First-principles data

[DFT-r2SCAN] Al3 Hf3 Pd2 Rh1 [#189]: 5d orbital population per Hf atom (occupied states) = 2.9, occupied Hf 5d band center relative to the Fermi level = -2.32 eV, 4d orbital population per Rh atom (occupied states) = 8.4, occupied Rh 4d band center relative to the Fermi level = -3.22 eV, 4d orbital population per Pd atom (occupied states) = 9.2, occupied Pd 4d band center relative to the Fermi level = -4.14 eV
[r2SCAN+U+rVV10] CoCl2·2H2O [#12]: 3d orbital population per Co atom (occupied states) = 7.2, cobalt 3d band centre (filled states only, valence band top at zero) = -2.49 eV, 2p orbital population per O atom (occupied states) = 5.1, oxygen 2p band centre (filled states only, valence band top at zero) = -4.77 eV, 1s orbital population per H atom (occupied states) = 0.4, hydrogen 1s band centre (filled states only, valence band top at zero) = -7.55 eV